GaPSe₂S₂ (space group P222) was studied in an optimally tuned hybrid (PBE-based, with a spin-orbit correction), where its calculated direct–fundamental bandgap difference (optimally tuned hybrid functional) equals 0.25 eV.
Within an optimally tuned hybrid (PBE-based, with a spin-orbit correction), SbO(AsO4) (space group P212121) is found to have a calculated direct–fundamental bandgap difference (optimally tuned hybrid functional) of 0.02 eV.
CaC2S2O6F6 (space group R-3) was studied in an optimally tuned hybrid (PBE-based), where its calculated direct–fundamental bandgap difference (optimally tuned hybrid functional) equals 0.11 eV, its tuned fraction of short-range exact exchange equals 43.9 % and its Wannier spread Ω of the orbital used for tuning equals 2.71 Å².